Simulation summary

an Y(0001) contact to Bi2Te3 monolayer was studied in r2SCAN+rVV10 (remark: the sheet didn't stay whole), where its unrelaxed interfacial cleavage energy equals 3.78 J m⁻², its interlayer distance equals 2.17 Å, its work function Φ of the contact equals 3.37 eV and its vacuum level change (sheet-covered minus bare surface) equals 1.14 eV. Within r2SCAN+rVV10, a Mg(0001) contact to MoTe2 monolayer is found to have an unrelaxed interfacial cleavage energy of 0.371 J m⁻², an interlayer distance of 3.11 Å, a work function Φ of the contact of 3.94 eV and a vacuum level change (sheet-covered minus bare surface) of 0.236 eV. Within r2SCAN+rVV10, a Rh(111) contact to MoSi2N4 monolayer is found to have an unrelaxed interfacial cleavage energy of 0.542 J m⁻², an interlayer distance of 3.06 Å, a work function Φ of the contact of 5.28 eV and a vacuum level change (sheet-covered minus bare surface) of -1.01 eV. Within r2SCAN+rVV10, a Ti3C2Cl2 contact to WSe2 monolayer is found to have an unrelaxed interfacial cleavage energy of 0.272 J m⁻², an interlayer distance of 3.449 Å, a work function Φ of the contact of 4.522 eV and a vacuum level change (sheet-covered minus bare surface) of 0.078 eV. Within r2SCAN+rVV10, a Sb(01-12) contact to MoSe2 monolayer is found to have an unrelaxed interfacial cleavage energy of 0.356 J m⁻², an interlayer distance of 3.432 Å, a work function Φ of the contact of 4.202 eV and a vacuum level change (sheet-covered minus bare surface) of 0.153 eV. Within r2SCAN+rVV10, a Ti(10-10) contact to MoTe2 monolayer (remark: the sheet didn't stay whole) is found to have an unrelaxed interfacial cleavage energy of 2.101 J m⁻², an interlayer distance of 2.153 Å, a work function Φ of the contact of 3.968 eV and a vacuum level change (sheet-covered minus bare surface) of 0.376 eV. Within r2SCAN+rVV10, monolayer ZrSe2 on Pt(111) (remark: the sheet didn't stay whole) is found to have an unrelaxed interfacial cleavage energy of 1.37 J m⁻², an interlayer distance of 2.41 Å, a work function Φ of the contact of 5.83 eV and a vacuum level change (sheet-covered minus bare surface) of -0.710 eV. Within r2SCAN+rVV10, monolayer WSSe (Se side down) on graphite is found to have an unrelaxed interfacial cleavage energy of 0.329 J m⁻², an interlayer distance of 3.59 Å, a work function Φ of the contact of 4.29 eV and a vacuum level change (sheet-covered minus bare surface) of 0.903 eV.